Calculations on YCu2Sb2 in #63 with r²SCAN yield a mean Bader atomic volume of yttrium of 16.3 Å³, a mean Bader atomic volume of copper of 13.9 Å³ and a mean Bader atomic volume of antimony of 29.4 Å³. With r2SCAN+rVV10, we obtain for LiTlPo in P4/nmm a mean Bader atomic volume of lithium of 4.1 Å³, a mean Bader atomic volume of thallium of 34.4 Å³ and a mean Bader atomic volume of polonium of 50.7 Å³. With r2SCAN+rVV10, we obtain for (NH4)2InF5 in #15 a mean Bader atomic volume of nitrogen of 16.6 Å³, a mean Bader atomic volume of hydrogen of 2.4 Å³, a mean Bader atomic volume of indium of 11.2 Å³ and a mean Bader atomic volume of fluorine of 16.3 Å³. Calculations on LaMg3Pt in #11 with r²SCAN yield a mean Bader atomic volume of lanthanum of 24.8 Å³, a mean Bader atomic volume of magnesium of 17.1 Å³ and a mean Bader atomic volume of platinum of 42.8 Å³. With r²SCAN, we obtain for YMn2Al5 in #139 a mean Bader atomic volume of yttrium of 15.4 Å³, a mean Bader atomic volume of manganese of 16.9 Å³ and a mean Bader atomic volume of aluminum of 16.7 Å³. With r²SCAN, we obtain for Hf3NbAl2C2 in #156 a mean Bader atomic volume of hafnium of 14.0 Å³, a mean Bader atomic volume of niobium of 15.4 Å³, a mean Bader atomic volume of aluminum of 22.3 Å³ and a mean Bader atomic volume of carbon of 12.9 Å³. Calculations on YPdPtAu in #47 with r²SCAN yield a mean Bader atomic volume of yttrium of 12.8 Å³, a mean Bader atomic volume of palladium of 17.7 Å³, a mean Bader atomic volume of platinum of 20.7 Å³ and a mean Bader atomic volume of gold of 20.0 Å³. With r2SCAN+rVV10, we obtain for Cs3YU2Te6 in C2/m a mean Bader atomic volume of cesium of 40.5 Å³, a mean Bader atomic volume of yttrium of 17.0 Å³, a mean Bader atomic volume of uranium of 24.9 Å³ and a mean Bader atomic volume of tellurium of 49.8 Å³. Calculations on YRhZn in #62 with r²SCAN yield a mean Bader atomic volume of yttrium of 15.2 Å³, a mean Bader atomic volume of rhodium of 24.6 Å³ and a mean Bader atomic volume of zinc of 16.2 Å³. Calculations on MgCu5 in #155 with r²SCAN yield a mean Bader atomic volume of magnesium of 5.1 Å³ and a mean Bader atomic volume of copper of 13.8 Å³. Calculations on Cs2HfBi2 in #72 with r2SCAN+rVV10 yield a mean Bader atomic volume of cesium of 44.9 Å³, a mean Bader atomic volume of hafnium of 20.4 Å³ and a mean Bader atomic volume of bismuth of 62.9 Å³. Calculations on Sc3Co2 in #12 with r²SCAN yield a mean Bader atomic volume of scandium of 13.4 Å³ and a mean Bader atomic volume of cobalt of 25.1 Å³.